{"formula": "trigonal NiAl2", "sg": "P-3m1", "xc": "SevenNet-l3i5 (machine-learned potential)", "unit cell volume [Å³]": 42.21, "number of formula units Z": 1, "volume per atom [Å³]": 14.07}
{"formula": "rhombohedral Cd3Zn2STe4", "sg": "R3m", "xc": "Stillinger-Weber (force field)", "cell volume V (hexagonal axes) [Å³]": 892.9, "number of atoms in the cell": 30}
{"formula": "hexagonal SrLa2Ga6", "sg": "P6/mmm", "xc": "r2SCAN", "unit-cell volume (9 atoms) [Å³]": 219.4}
{"formula": "SnGeO4", "sg": "Cmmm", "xc": "PBEsol", "volume of the conventional unit cell [Å³]": 129.5, "number of formula units Z": 2}